DFT results

Compound  Space group  System  Functional  Remark  Result
InGa6P7  R3m  +2% biaxial strain in the (0001) plane  MACE-MPA-0 (machine-learned potential)  without LO-TO splitting  highest Γ-point phonon frequency 358 cm-1
orthorhombic TiPd₄Au  Cmme  -  r2SCAN  -  V_zz at the Ti nucleus 1.43 ×10²¹ V/m²; electric field gradient asymmetry η at the titanium nucleus 0.02; Ti NQCC (absolute value) 8.54 MHz; highest ν_NQR(Ti) 1.83 MHz
monoclinic Au₂Co₂TeO₆  C2/m  -  PBEsol  -  electronic DOS in a window of about ±0.4 eV centered on the Fermi energy 0.600 states/eV per atom; near-E_F spin polarization -56.41 %; largest local magnetic moment (spin contribution) 2.503 μB
cubic Ca₄Rh₇Bi₆  Im-3m  -  r2SCAN  -  magnetic moment 0.00 Bohr magnetons per atom
monoclinic BaCaMn₄Sb₄  Pm  -  HSE06  -  electronic DOS in a window of about ±0.2 eV centered on the Fermi energy 0.412 states/eV per atom; near-E_F spin polarization -9.19 %; largest local magnetic moment (spin contribution) 4.091 μB
Al2B3  P-31m  -  r2SCAN  -  ρ 2.90 g/cm3; E_hull (compound itself excluded from the hull) 35 meV/atom; cohesive energy per atom 5.17 eV atom⁻¹; DOS at the Fermi level 0.19 per eV per atom
InBN2  P3m1  -  HSE06  -  theoretical band-gap energy 1.90 eV
orthorhombic HfV₂O₆  Pbcn  -  HSEsol  the magnetic order is undecided  largest local moment 0.75 μB; spontaneous magnetization 0.26 T; E(lowest non-FM order) − E(FM) 0.0 meV per magnetic atom
monoclinic HfO₂(10-1)/triclinic HfZrO₄(101) [baddeleyite (-101)] junction  -  -  r2SCAN+rVV10  -  interface separation energy 3.73 J/m^2; d_min (film–substrate) 2.04 Å; interfacial dipole shift -0.00395 eV
half-Heusler NbCoSb  F-43m  -  r2SCAN  metallic, and in good metals electrons carry most of the heat  Pugh's ratio B/G 2.90; longitudinal speed of sound 5.33 km s⁻¹; transverse sound velocity 2.59 km s⁻¹; Debye-averaged speed of sound 2.91 km s⁻¹; Debye temperature (Θ_D) 334 K; amorphous limit of the lattice thermal conductivity 0.87 W/mK
monoclinic BaHf₂O₅  C2/m  (100) surface, O termination above HfO, from the bulk band edges  HSE06  -  surface EA 1.07 eV
tetragonal La₂Co₂SnSi  P4mm  -  r2SCAN  -  average interband ε₂ between 800 and 2500 nm 21